formula, space group, system, functional, remark, result
Co5MoTi4, No. 123, -, DFT (r2SCAN), -, unscreened free-electron (Drude) plasma energy 3.79 eV; lowest unscreened intraband plasma energy over electric-field directions 2.97 eV; position of the lowest plasmon resonance 16.06 eV; absorptance averaged over the solar spectrum in the opaque limit 47 %; daylight transmittance of a 10 nm film 19 %; spectral width of the indefinite-permittivity range 0.00 eV
tetragonal Sn(110) grown on orthorhombic SrCaSi(001), -, -, r2SCAN+rVV10, this method failed a lab check: work of separation, work of separation per unit area 1.58 J/m2
bismuthyl iodide, -, "2D slab, +1.5% in-plane biaxial strain", DFT (r2SCAN), -, average nearest-neighbor distance ⟨d_NN⟩ 2.711 Å; vertical distance between the top and bottom atoms 6.076 Å; shortest Bi–neighbor distance in the first coordination shell 2.361 Å; longest Bi bond length in the first coordination shell 2.361 Å
Sn2AgNa3O6, No. 12, -, DFT (r2SCAN), -, number of electrons in occupied 4d states per Ag atom 9.9; mean energy of the filled silver 4d states measured from the valence band edge -1.85 eV; number of electrons in occupied 5s states per Sn atom 0.7; mean energy of the filled tin 5s states measured from the valence band edge -6.95 eV; number of electrons in occupied 5p states per Sn atom 0.9; mean energy of the filled tin 5p states measured from the valence band edge -4.54 eV